crystal & space group & case & functional & calculated energy band gap [eV] \\
\hline
hafnium diselenide (HfSe$_2$) & - & sheet & PBE+D3(BJ) & 0.87 \\
orthorhombic HgAgTeBr & Pbam & - & r²SCAN+rVV10 & 1.27 \\